Simulation summary

At the PET-OMAD-S (machine-learned potential) level, layered lithium cobalt dioxide (R-3m, #166) (-0.75% equibiaxial strain in (0001)) shows a strain energy of 1.278 meV/atom and a mean in-plane stress (negative in compression) of -3.508 GPa.

According to PET-OMat-S+D3(BJ) (machine-learned potential), zinc-blende CdS (F-43m) (+2.4% uniaxial strain along [111]) has a strain energy of 3.106 meV/atom and a σ_uniaxial (tensile > 0) of 1.639 GPa.

According to rSCAN, α-GeTe (R3m) (+1.5% biaxial strain in the (0001) plane, other dimensions held) has a strain energy of 3.904 meV/atom and a mean in-plane stress (negative in compression) of 1.579 GPa.

According to GFN1-xTB (tight binding), zinc-blende AlAs (F-43m) (+1.5% biaxial strain in the (110) plane) has a strain energy of 3.595 meV/atom and a mean in-plane stress (negative in compression) of 1.766 GPa.

At the AM05 level, delafossite silver indium oxide (+3.6% equibiaxial strain in (0001)) shows a strain energy of 20.47 meV/atom and a mean in-plane stress (negative in compression) of 5.696 GPa.

At the rigid-ion Morse (force field) level, Ba2SrCaTi4O12 (I4/mmm, #139) (-2% equibiaxial strain in (110)) shows a strain energy of 11.25 meV/atom and a mean in-plane stress (negative in compression) of -7.569 GPa.

According to PET-OMAD-S (machine-learned potential), 3C-carborundum (F-43m, #216) (uniaxial [001] strain of -1%) has a strain energy of 0.935 meV/atom and a σ_uniaxial (tensile > 0) of -2.898 GPa.

At the PBE+D4 level, B2AsSb (P-4m2, #115) (+2.4% equibiaxial strain in (001)) shows a strain energy of 13.27 meV/atom and a mean in-plane stress (negative in compression) of 5.484 GPa.

At the PBEsol+SOC level, rock-salt lead monoselenide (Fm-3m, #225) (-2.4% equibiaxial strain in (001)) shows a strain energy of 16.78 meV/atom and a mean in-plane stress (negative in compression) of -4.214 GPa.

At the LDA level, Mg3NF3 (Pm-3m) (+1.2% biaxial strain in the (111) plane) shows a strain energy of 2.353 meV/atom and a mean in-plane stress (negative in compression) of 3.209 GPa.

At the PBEsol level, disilver sulfide (Ag2S) (Cmcm, #63) (-1.2% equibiaxial strain in (100)) shows a strain energy of 0.492 meV/atom and a mean in-plane stress (negative in compression) of -0.306 GPa.

According to WC, marcasite-type iron diselenide (+2.4% equibiaxial strain in (100)) has a strain energy of 15.74 meV/atom and a mean in-plane stress (negative in compression) of 6.418 GPa.

According to GFN1-xTB (tight binding), GeSi3 (P-4m2, #115) (-0.8% equibiaxial strain in (001)) has a strain energy of 1.142 meV/atom and a mean in-plane stress (negative in compression) of -1.024 GPa.

At the GFN1-xTB (tight binding) level, gallium monoarsenide (GaAs) (applied [110]–[001] shear of +0.75%) shows a strain energy of 0.145 meV/atom and a shearing stress (τ) of 0.263 GPa.

At the PBEsol level, zinc-blende InP (F-43m) (+2% uniaxial strain along [111], other dimensions held) shows a strain energy of 3.595 meV/atom and a σ_uniaxial (tensile > 0) of 2.394 GPa.

According to LDA, hexagonal graphite (carbon) (+2.4% (0001) biaxial strain, out-of-plane dimension fixed) has a strain energy of 37.81 meV/atom and a mean in-plane stress (negative in compression) of 28.01 GPa.

According to PET-MAD-S 1.6 (machine-learned potential), InAlPAs (P3m1) (+2.4% biaxial strain in the (0001) plane) has a strain energy of 12.79 meV/atom and a mean in-plane stress (negative in compression) of 3.410 GPa.

At the MACE-MPA-0 (machine-learned potential) level, TiNbO4 (I-4m2, #119) (uniaxial [110] strain of -1.6%) shows a strain energy of 1.388 meV/atom and a σ_uniaxial (tensile > 0) of -2.215 GPa.

According to PET-OMat-S (machine-learned potential), Mg3ZnO4 (Pmm2, #25) (-0.75% equibiaxial strain in (010)) has a strain energy of 0.979 meV/atom and a mean in-plane stress (negative in compression) of -1.848 GPa.

According to PET-MAD-S 1.6+D3(BJ) (machine-learned potential), W4S3Se5 (P3m1) (+2% biaxial strain in the (0001) plane) has a strain energy of 12.72 meV/atom and a mean in-plane stress (negative in compression) of 4.985 GPa.

According to MACE-MPA-0 (machine-learned potential), Pb2MnS3 (C2/m, #12) (-0.8% equibiaxial strain in (100)) has a strain energy of 0.587 meV/atom and a mean in-plane stress (negative in compression) of -0.500 GPa.

At the CHGNet 0.3.0 (machine-learned potential) level, WCu5 (P6322, #182) (applied [1-100]–[11-20] shear of +1.8%) shows a strain energy of 0.249 meV/atom and a shearing stress (τ) of 0.360 GPa.

According to PET-OMAD-S (machine-learned potential), GeSi5 (P3m1, #156) (uniaxial [0001] strain of -2%) has a strain energy of 3.644 meV/atom and a σ_uniaxial (tensile > 0) of -2.884 GPa.

According to PET-MAD-S 1.6+D3(BJ) (machine-learned potential), TiSiC2 (R3m, #160) (+2% (0001) biaxial strain, out-of-plane dimension fixed) has a strain energy of 12.71 meV/atom and a mean in-plane stress (negative in compression) of 8.361 GPa.